Computed values

Task: estimate the PET-OMAD-S (machine-learned potential) result for SnSi2 in I-4m2.
Answer: unit cell volume 292.5 Å³ and number of formula units Z 4

Q: What does OFR2 give for RuZnGaAl in F-43m?
A: The unit cell volume (Z = 4) is 219.9 Å³.

Task: estimate the LDA result for AlIn2SbAs2 in I-4m2, no. 119.
Answer: unit cell volume (12 atoms) 334.0 Å³

Q: What does MACE-MPA-0 (machine-learned potential) give for CuPd2Zr in Pmmn, no. 59?
A: The unit cell volume is 128.3 Å³, the number of formula units Z is 2 and the volume per atom is 16.04 Å³.

Task: estimate the LDA result for SnZrS2Se2 in P3m1, no. 156.
Answer: unit cell volume 139.2 Å³ and number of atoms in the cell 6

Q: What does r²SCAN give for PdCo2 in I4/mmm, no. 139?
A: The unit cell volume is 75.48 Å³ and the number of formula units Z is 2.

Task: estimate the r²SCAN result for Sr2Cu4GeSi3 in P-4m2.
Answer: unit cell volume 175.4 Å³ and number of atoms in the cell 10

Q: What does PET-OMat (a learned potential that was trained on PBE), at its own relaxed structure and not DFT's give for Heusler AlHfPd2?
A: The unit cell volume (Z = 4) is 264.8 Å³.

Q: What does PBEsol give for SnPb2Si3C6 in P1, no. 1?
A: The unit cell volume is 166.4 Å³ and the number of formula units Z is 1.

Task: estimate the MACE-MPA-0 (machine-learned potential) result for Zr2HfSr3O9 in P4/mmm, no. 123.
Answer: unit cell volume (15 atoms) 218.8 Å³ and volume per atom 14.59 Å³

Q: What does PET-OMat-S (machine-learned potential) give for MoWN2 in P-6m2?
A: The unit cell volume is 123.4 Å³ and the number of formula units Z is 3.

Task: estimate the PET-OMAD-S (machine-learned potential) result for Cu2AgGe in Pm, no. 6.
Answer: unit cell volume 111.1 Å³, number of atoms in the cell 8 and volume per atom 13.89 Å³

Task: estimate the MACE-MPA-0 (machine-learned potential) result for NbSi3C4 in P-4m2, no. 115.
Answer: unit cell volume (Z = 1) 91.11 Å³

Q: What does r2SCAN+rVV10 give for ScBiSe3 in R3m, no. 160?
A: The unit cell volume (hexagonal axes, 15 atoms) is 396.4 Å³.

Q: What does r²SCAN give for ZrHfN2O in I4mm, no. 107?
A: The unit cell volume is 175.4 Å³ and the number of formula units Z is 2.

Task: estimate the PBE result for Ta2CeO6 in C2/m, no. 12.
Answer: unit cell volume 257.2 Å³ and number of atoms in the cell 18

Task: estimate the r²SCAN result for ZnMgPo2 in P-4m2, no. 115.
Answer: unit cell volume 136.9 Å³, number of formula units Z 1 and volume per atom 34.22 Å³

Task: estimate the r2SCAN+U result for Mo2Cr4O9 in P-3c1, no. 165.
Answer: unit cell volume 312.9 Å³ and number of atoms in the cell 30

Q: What does PET-OMat-S (machine-learned potential) give for TaCrP2 in Imm2?
A: The unit cell volume is 115.1 Å³, the number of formula units Z is 2 and the volume per atom is 14.39 Å³.

Task: estimate the r2SCAN+rVV10 result for CdSbS2Cl in Pnma, no. 62.
Answer: unit cell volume 465.4 Å³ and number of formula units Z 4

Task: estimate the HSE06 result for Na2TlInI4 in Imma.
Answer: unit cell volume (Z = 4) 1256 Å³

Q: What does MACE-MPA-0 (machine-learned potential) give for ordered Sc0.8Al0.2N in R-3m, no. 166?
A: The unit cell volume (hexagonal axes, 30 atoms) is 326.9 Å³ and the volume per atom is 10.90 Å³.

Q: What does PBEsol give for Cu4Rh2Cs2P5 in I4/mmm, no. 139?
A: The unit cell volume is 505.7 Å³, the number of atoms in the cell is 26 and the volume per atom is 19.45 Å³.

Task: estimate the TPSS result for TiHfSn2O6 in Fm-3m, no. 225.
Answer: unit cell volume 520.0 Å³, number of formula units Z 4 and volume per atom 13.00 Å³